Q: What does r²SCAN give for Ba₂ZnRuO₆ [Fm3̄m]?
A: The volume-normalised absorption cross-section of a small spherical particle in water over 400–700 nm is 14 μm²/μm³ and the volume-normalised absorption cross-section of a small spherical particle in water over 700–1350 nm is 1.2 μm²/μm³.

Q: What does r²SCAN give for FePd₄ [I4/m]?
A: The volume-normalised absorption cross-section of a small spherical particle in water over 400–700 nm is 14 μm²/μm³ and the volume-normalised absorption cross-section of a small spherical particle in water over 700–1350 nm is 2.8 μm²/μm³.

Q: What does r2SCAN+rVV10 give for Y₆As₂Te₃Se [C2/m]?
A: The volume-normalised absorption cross-section of a small spherical particle in water over 400–700 nm is 15 μm²/μm³ and the volume-normalised absorption cross-section of a small spherical particle in water over 700–1350 nm is 18 μm²/μm³.

Q: What does r²SCAN give for LaPtZn [Pnma]?
A: The volume-normalised absorption cross-section of a small spherical particle in water over 400–700 nm is 20 μm²/μm³ and the volume-normalised absorption cross-section of a small spherical particle in water over 700–1350 nm is 5.6 μm²/μm³.

Q: What does r²SCAN give for NiAuSe2 [R-3m]?
A: The volume-normalised absorption cross-section of a small spherical particle in water over 400–700 nm is 15 μm²/μm³ and the volume-normalised absorption cross-section of a small spherical particle in water over 700–1350 nm is 8.7 μm²/μm³.

Task: estimate the r²SCAN result for LaMnAgGe2 [I-4m2].
Answer: volume-normalised absorption cross-section of a small spherical particle in water over 400–700 nm 13 μm²/μm³ and volume-normalised absorption cross-section of a small spherical particle in water over 700–1350 nm 6.0 μm²/μm³

Q: What does r²SCAN give for La₂Mg₄NiAu [Amm2]?
A: The volume-normalised absorption cross-section of a small spherical particle in water over 400–700 nm is 18 μm²/μm³ and the volume-normalised absorption cross-section of a small spherical particle in water over 700–1350 nm is 5.0 μm²/μm³.

Task: estimate the r²SCAN result for Sr2PdPt3Si4 [P-4m2].
Answer: volume-normalised absorption cross-section of a small spherical particle in water over 400–700 nm 31 μm²/μm³ and volume-normalised absorption cross-section of a small spherical particle in water over 700–1350 nm 4.7 μm²/μm³

Q: What does r²SCAN give for Sc5Ni4Si6 [Immm]?
A: The volume-normalised absorption cross-section of a small spherical particle in water over 400–700 nm is 13 μm²/μm³ and the volume-normalised absorption cross-section of a small spherical particle in water over 700–1350 nm is 4.8 μm²/μm³.

Q: What does r²SCAN give for LaY₂Mg₆ [P6/mmm]?
A: The volume-normalised absorption cross-section of a small spherical particle in water over 400–700 nm is 20 μm²/μm³ and the volume-normalised absorption cross-section of a small spherical particle in water over 700–1350 nm is 5.4 μm²/μm³.

Q: What does r²SCAN give for SrPd₃S₄ [Pm3̄n]?
A: The volume-normalised absorption cross-section of a small spherical particle in water over 400–700 nm is 17 μm²/μm³ and the volume-normalised absorption cross-section of a small spherical particle in water over 700–1350 nm is 4.0 μm²/μm³.

Task: estimate the r²SCAN result for Mg6PdSn2 [P-62m].
Answer: volume-normalised absorption cross-section of a small spherical particle in water over 400–700 nm 11 μm²/μm³ and volume-normalised absorption cross-section of a small spherical particle in water over 700–1350 nm 3.5 μm²/μm³